Simulation summary

Q: What does GGA-PBE give for CGe4Si4Zr in Imm2?
A: The unit cell volume (20 atoms) is 408.0 Å³.

Task: estimate the r²SCAN result for Ag2SiP2 in I-42d.
Answer: unit cell volume (20 atoms) 375.6 Å³

Q: What does LDA give for F3IRb4 in Pm-3m?
A: The unit cell volume is 241.3 Å³, the number of formula units Z is 1 and the volume per atom is 30.16 Å³.

Task: estimate the r²SCAN result for rubidium cadmium trichloride in P63mc.
Answer: unit cell volume 290.2 Å³ and number of atoms in the cell 10

Q: What does r²SCAN give for Y2W3O12 in R-3c?
A: The unit cell volume (hexagonal axes) is 2237 Å³, the number of atoms in the cell is 102 and the volume per atom is 21.93 Å³.

Task: estimate the HSEsol result for NaSi2N3 in P31.
Answer: unit cell volume 743.8 Å³ and number of formula units Z 12

Q: What does HSE06+D3(BJ) give for MoReS8TaZr in Pmm2?
A: The unit cell volume (12 atoms) is 214.3 Å³ and the volume per atom is 17.86 Å³.

Task: estimate the HSE06+D3 result for silver sulfobromide in Pm-3m.
Answer: unit cell volume (5 atoms) 111.4 Å³

Task: estimate the GGA-PBEsol result for ClCs4F2I in P4/mbm.
Answer: unit cell volume 567.6 Å³ and number of atoms in the cell 16

Task: estimate the PET-OMAD-S (machine-learned potential) result for GeSe2Sn in P4/mmm.
Answer: unit cell volume 95.73 Å³, number of formula units Z 1 and volume per atom 23.93 Å³

Task: estimate the SOGGA result for Heusler AlCu2Ti.
Answer: unit cell volume (Z = 4) 210.4 Å³ and volume per atom 13.15 Å³

Task: estimate the GGA-PBEsol result for cadmium difluoride in P42/mnm.
Answer: unit cell volume 91.98 Å³, number of formula units Z 2 and volume per atom 15.33 Å³

Task: estimate the r²SCAN+U result for NiO5Ti2 in C2/c.
Answer: unit cell volume 335.0 Å³ and number of atoms in the cell 32

Q: What does HSEsol give for Sr3N2 in C2/m?
A: The unit cell volume is 615.5 Å³ and the number of atoms in the cell is 30.

Q: What does r²SCAN+rVV10 give for ferrous telluride in Cmme?
A: The unit cell volume is 201.1 Å³, the number of formula units Z is 4 and the volume per atom is 25.14 Å³.

Task: estimate the GGA-PBE result for YRe2B6 in Immm.
Answer: unit cell volume (18 atoms) 182.2 Å³